Crystal	Symmetry	Theory	Result
Rb6OTe2	P-3m1	r2SCAN+rVV10	O quadrupolar coupling constant CQ (absolute value) 1.78 MHz; highest nuclear quadrupole resonance frequency of oxygen 0.534 MHz; electric field gradient Vzz at Te -2.08 ×10²¹ V/m²; asymmetry parameter of the electric field gradient at Te 0.00
In0.4375Ga0.5625As/Al0.3125Ga0.6875As0.625Sb0.375 heterojunction, pseudomorphic on GaAs(001)	-	HSE06 with spin–orbit coupling	Ec(second layer) - Ec(first layer) 0.679 eV; Ev(first layer) - Ev(second layer) -0.254 eV; calculated band gap of the first layer 0.784 eV; calculated band gap of the second layer 1.21 eV
SrTa2Os2	I4/mmm	DFT-r2SCAN	volume per atom 21 Å³ per atom
GaSbTe3	P21/m	r2SCAN+rVV10	stiffness coefficient c46 -1.7 GPa